{"compound": "K2Co3(SO4)3(OH)2·2H2O", "space_group": "Cmc21", "method": "r2SCAN+U", "number of 3p electrons per sulfur atom in filled states": 1.2, "S 3p-band center vs. VBM (occupied states) [eV]": -6.96, "number of 2p electrons per oxygen atom in filled states": 5.0, "O 2p-band center vs. VBM (occupied states) [eV]": -3.86}
{"compound": "La3Pd2Ag3", "space_group": "#63", "method": "r²SCAN", "number of 4d electrons per silver atom in filled states": 9.7, "occupied Ag 4d band centre relative to E_F [eV]": -5.15}
{"compound": "ZrNbB2", "space_group": "#38", "method": "r²SCAN", "number of 4d electrons per zirconium atom in filled states": 2.9, "occupied Zr 4d band centre relative to E_F [eV]": -2.21, "number of 4d electrons per niobium atom in filled states": 4.1, "occupied Nb 4d band centre relative to E_F [eV]": -2.22, "number of 2p electrons per boron atom in filled states": 2.5, "occupied B 2p band centre relative to E_F [eV]": -3.45}
{"compound": "AgMnOS", "space_group": "P4/nmm", "method": "r²SCAN", "number of 3p electrons per sulfur atom in filled states": 4.9, "occupied S 3p band centre relative to E_F [eV]": -3.13}
{"compound": "TbMo2SbO9", "space_group": "#15", "method": "r²SCAN", "number of 5p electrons per antimony atom in filled states": 1.5, "Sb 5p-band center vs. VBM (occupied states) [eV]": -3.11, "number of 2p electrons per oxygen atom in filled states": 4.8, "O 2p-band center vs. VBM (occupied states) [eV]": -2.60}
{"compound": "LaZrNi2As2", "space_group": "#164", "method": "r²SCAN", "number of 3d electrons per nickel atom in filled states": 8.9, "occupied Ni 3d band centre relative to E_F [eV]": -2.08, "number of 4s electrons per arsenic atom in filled states": 1.5, "occupied As 4s band centre relative to E_F [eV]": -11.80, "number of 4p electrons per arsenic atom in filled states": 3.8, "occupied As 4p band centre relative to E_F [eV]": -3.97}
{"compound": "Ce4RuAt5", "space_group": "#12", "method": "r2SCAN+rVV10", "number of 5d electrons per cerium atom in filled states": 2.0, "Ce 5d-band center vs. VBM (occupied states) [eV]": -2.56, "number of 4f electrons per cerium atom in filled states": 1.2, "Ce 4f-band center vs. VBM (occupied states) [eV]": -0.49, "number of 4d electrons per ruthenium atom in filled states": 7.3, "Ru 4d-band center vs. VBM (occupied states) [eV]": -2.25}